Computed values

With r2SCAN+DMFT at 600 K with a fixed double counting, we obtain for FeGaSn intermetallic in Fddd, orthorhombic a percentage of magnetic-ion-derived states at the poorer edge of the DMFT gap E_g, reported as 0 if E_g is zero or set by a wide band of 0.00 % and an electronic heat capacity coefficient by DMFT of 50.4 mJ/(mol K²).

Calculations on Al(SeO4)F in C2/c, monoclinic with DFT-r2SCAN yield a heat capacity C_v at 50 K of 14.0 J/(mol K), a heat capacity C_v at 100 K of 44.1 J/(mol K), a heat capacity C_v at 200 K of 92.4 J/(mol K), a heat capacity C_v at 298 K of 120.4 J/(mol K), a heat capacity C_v at 600 K of 155.4 J/(mol K) and a heat capacity C_v at 1000 K of 167.3 J/(mol K).